Simulation summary

Compound	Space group	Case	Functional	Remark	Result
HfZrO4	Pc	Mg on Hf's site next to Mg on Hf's site, an ordered alloy	HSE	Mg_Hf–Mg_Hf(-4) can rearrange into a lower defect; Mg_Hf–Mg_Hf(-4) may not be converged	net spin moment at charge -4 0 Bohr magnetons
monoclinic zirconia	No. 14	zirconium-site calcium adjacent to oxygen-site fluorine	HSE	-	net spin moment at charge -1 0 Bohr magnetons
low quartz (silica)	-	oxygen-site fluorine	HSE	-	net spin moment at charge +1 0 Bohr magnetons; net spin moment at charge -1 0 Bohr magnetons
4H-silicon carbide	No. 186	silicon-site gallium adjacent to carbon-site nitrogen	HSE	-	net spin moment at charge 0 0 Bohr magnetons